r²SCAN predicts that MgAu₄Cd₃ (Im-3m, #229) has an E_form of -0.30 eV per atom.

SCAN+rVV10 gives Bi4Te3SeS2 (Cm) (remark: doubtful: it includes the strain energy of another functional's geometry) an E_form of -0.26 eV per atom.

r²SCAN predicts that Sc₂TiS₄ (C2/m, #12) has an E_form of -1.99 eV per atom.

r²SCAN+rVV10 predicts that V₂CSe₂ (P-3m1, #164) has an E_form of -0.76 eV per atom.

r²SCAN gives TiFeCo₄Ge₂ (I4₁/amd, #141) an E_form of -0.33 eV per atom.

r²SCAN predicts that Os₄Ir₂B₅ (P6₃/mmc, #194) has an E_form of -0.22 eV per atom.

r²SCAN gives Zr3NbRh2 (P4/mmm) an E_form of -0.55 eV per atom.

vdW-DF2 predicts that LaRuSi₃ (I4mm, #107) has an E_form of -0.46 eV per atom.